Calculated properties

ordered In₀.₇₅Al₀.₂₅P₀.₅As₀.₅ (#8) | r²SCAN | unit cell volume 409.1 Å³ | number of atoms in the cell 16
Rb₄LiCd₃F₁₂ (#229) | r²SCAN | unit cell volume 648.8 Å³ | number of atoms in the cell 40
RbCoO₂ (#122) | r²SCAN | unit cell volume (Z = 4) 253.9 Å³ | volume per atom 15.87 Å³
Ga₂TeSe₂ (#109) | r2SCAN+rVV10 | unit cell volume 566.6 Å³ | number of atoms in the cell 20 | volume per atom 28.33 Å³
Ir₃SeSTe₄ (#8) | r²SCAN | unit cell volume (18 atoms) 398.2 Å³
Mg₂PBr (#166) | MACE-MPA-0 (machine-learned potential) | unit cell volume (hexagonal axes) 264.1 Å³ | number of atoms in the cell 12 | volume per atom 22.01 Å³
Ag2CdSiSeTe3 (Cm) | LDA | unit cell volume 446.5 Å³ | number of formula units Z 2 | volume per atom 27.90 Å³
rutile TiO2 (P42/mnm) | GFN1-xTB (tight binding) | unit cell volume 55.57 Å³ | number of atoms in the cell 6
D019 LaAl₃ | r²SCAN | unit cell volume (Z = 2) 179.7 Å³
RbZr₈Cl₈ (#166) | r2SCAN+rVV10 | unit cell volume (hexagonal axes, 51 atoms) 1335 Å³
cubic KCaF₃ | PBEsol+D3(BJ) | unit cell volume (5 atoms) 83.38 Å³
BaYCuSe₃ (#63) | PBEsol0 | unit cell volume 599.7 Å³ | number of formula units Z 4
TiPdSi (#62) | HSE06 | unit cell volume (Z = 4) 174.8 Å³
Rb₃Mo₁₅Se₁₇ (#176) | r²SCAN | unit cell volume (70 atoms) 1695 Å³
LiYS₂ (#166) | HSE06 | unit cell volume (hexagonal axes) 243.0 Å³ | number of formula units Z 3 | volume per atom 20.25 Å³
LaPtIn (#189) | r2SCAN+SOC | unit cell volume 215.3 Å³ | number of formula units Z 3
ScGaGe (#63) | r²SCAN | unit cell volume (12 atoms) 218.2 Å³ | volume per atom 18.18 Å³
rock-salt SrS | PBEsol | unit cell volume 213.5 Å³ | number of atoms in the cell 8 | volume per atom 26.68 Å³
LaCeCu₂Sn₂ (#187) | PBEsol | unit cell volume 277.3 Å³ | number of atoms in the cell 12
Mg₂YPt₂ (#139) | HSE06 | unit cell volume 198.8 Å³ | number of formula units Z 2
BaSnHfZrO₆ (#82) | MACE-MPA-0 (machine-learned potential) | unit cell volume (Z = 2) 292.4 Å³
Cs₂KTlF₄ (#8) | PET-MAD-S 1.6 (machine-learned potential) | unit cell volume (Z = 2) 393.3 Å³ | volume per atom 24.58 Å³
FeCo₂Ni (#123) | MACE-MPA-0 (machine-learned potential) | unit cell volume (4 atoms) 45.06 Å³
Ni12GaTe20Cl3 (C2/m) | r2SCAN+rVV10 | unit cell volume (Z = 4) 3396 Å³ | volume per atom 23.58 Å³
BaCu₂GeS₄ (#152) | LAK | unit cell volume 543.6 Å³ | number of atoms in the cell 24 | volume per atom 22.65 Å³
Ca2AuN (Cmcm) | r²SCAN | unit cell volume (16 atoms) 316.3 Å³
IrCo2Al4 (Cmmm) | r²SCAN | unit cell volume (Z = 2) 188.6 Å³
ordered Ti₂ZnAl₁.₅Ga₁.₅ (#8) | r²SCAN | unit cell volume (24 atoms) 368.1 Å³
Ga₂B₂P₃Sb (#160) | vdW-DF2 | unit cell volume (hexagonal axes, Z = 3) 457.5 Å³ | volume per atom 19.06 Å³
Ta₄Zr₂C₃ (#156) | r2SCAN+SOC | unit cell volume 132.8 Å³ | number of formula units Z 1
Zn₃SeTe₂ (#156) | PBEsol | unit cell volume 312.4 Å³ | number of atoms in the cell 12
PbSnS₂ (#38) | rev-vdW-DF2 | unit cell volume 211.3 Å³ | number of formula units Z 2